Calculated properties

MoCl3 (P-31c), at 300 K by r2SCAN+U+rVV10 -> frequency below which phonons contribute 50% of κ_L 48 cm-1, frequency below which phonons contribute 90% of κ_L 104 cm-1
BaCaOSb2Sr2 (I4mm) by r²SCAN -> r2SCAN-calculated gap in the absence of spin-orbit effects 1.23 eV
Mg4Rh3Zn intermetallic (I4/mmm) by r²SCAN -> plasma energy 4.98 eV, rms Fermi velocity ⟨v_F²⟩^(1/2) 7.34 ×10⁵ m/s, ρ·λ 15.3 ×10⁻¹⁶ Ω m², minimum plasma energy ħω_p 4.94 eV, maximum plasma frequency 4.99 eV, ρλ along the most favorable axis 14.5 ×10⁻¹⁶ Ω m²
Na2Mg(CO3)2 (R-3) by r²SCAN -> magnetization M 0.0 μB per atom
Ag3N5O6 (Cmc2_1), (100) face, O termination above Ag, from the bulk band edges by HSE06 -> surface electron affinity χ 3.5 eV
BaNa2La (P4/mmm) by BLYP (remark: without LO-TO splitting) -> highest Γ-point phonon frequency 128 cm-1
Cs2Ga2P2S9 (Pmn2_1) by r2SCAN+rVV10 -> number of electrons in occupied 5p states per Cs atom 6.0, barycentre of the filled part of the Cs 5p band referenced to the valence band edge E_v -7.12 eV, number of electrons in occupied 4s states per Ga atom 0.9, barycentre of the filled part of the Ga 4s band referenced to the valence band edge E_v -7.39 eV, number of electrons in occupied 4p states per Ga atom 1.7, number of electrons in occupied 3p states per P atom 2.8
calcium iron scandium nitride (CaFe2ScN3) (Pmmn) by r²SCAN -> formation energy -1.0 eV atom⁻¹
lithium strontium ruthenium fluoride (LiSrRuF6) (P312) by r²SCAN -> V_zz(Li) -0.01 ×10²¹ V/m², asymmetry parameter of the electric field gradient at Li 0.00, absolute value of the nuclear quadrupole coupling constant of lithium 0.0099 MHz, highest Li NQR frequency 0.005 MHz, V_zz(Sr) -4.90 ×10²¹ V/m², asymmetry parameter of the electric field gradient at Sr 0.00
As5Ga3In4N2 (R3m) by PBEsol -> formation energy 0.1 eV atom⁻¹
yttrium iron germanide (YFe4Ge2) (P4_2/mnm), (001) face, YFe4Ge2 termination above YFe4Ge2 by r²SCAN -> shift of the outer Y atoms toward the vacuum, relative to the slab midplane -0.02 angstrom, shift of the outer Fe atoms toward the vacuum, relative to the slab midplane -0.20 angstrom, shift of the outer Ge atoms toward the vacuum, relative to the slab midplane 0.16 angstrom
erbium hafnium sulfide (Er2HfS5) (Pnma), Zr incorporated on the Er sublattice (Zr(Er)) by HSE06 (remark: further charges may be stable; 4f levels left out) -> charge-state transition level (+/0) referenced to the VBM 1.64 eV, charge-state transition level (+/0) under the CBM 0.44 eV